First-principles data

NaLiSrBr4 (Cm) by PET-OMAD-S (machine-learned potential) → volume of the unit cell 428.6 Å³, number of atoms in the cell 14, volume per atom 30.62 Å³
In$_2$Ti$_3$Mg$_3$ (Amm2, No. 38) by r²SCAN → volume of the unit cell (16 atoms) 317.4 Å³
Zr$_2$Si (I4/mcm, No. 140) by r2SCAN+rVV10 → volume of the unit cell 231.1 Å³, number of atoms in the cell 12, volume per atom 19.26 Å³
BiTi$_2$SbAs$_2$ (Cm, No. 8) by DFT-LDA → volume of the unit cell (Z = 2) 227.3 Å³
AgAuCaLa (F-43m, No. 216) by GGA-PBEsol → volume of the unit cell 394.7 Å³, number of atoms in the cell 16
ZnAgCuSiSe$_4$ (I-4, No. 82) by PET-OMat-S (machine-learned potential) → volume of the unit cell (Z = 2) 373.3 Å³
Ga$_2$Te$_3$ (Cm, No. 8) by SevenNet-0 (machine-learned potential) → volume of the unit cell 330.4 Å³, number of formula units Z 2
AlCu$_2$Ag (R-3m, No. 166) by PET-OMat-S (machine-learned potential) → volume of the unit cell (hexagonal axes, Z = 6) 335.5 Å³
Ge$_2$SeS (P2$_1$/m, No. 11) by vdW-DF3-opt2 → volume of the unit cell 176.4 Å³, number of formula units Z 2
Ge$_2$MoN$_4$ (P2$_1$/m, No. 11) by r²SCAN → volume of the unit cell (14 atoms) 181.4 Å³
CuBO$_3$ (R-3c, No. 167) by r2SCAN+U → volume of the unit cell (hexagonal axes) 255.0 Å³, number of atoms in the cell 30
NbTe$_2$ (P6$_3$/mmc, No. 194) by r2SCAN+D4 → volume of the unit cell 168.5 Å³, number of formula units Z 2, volume per atom 28.08 Å³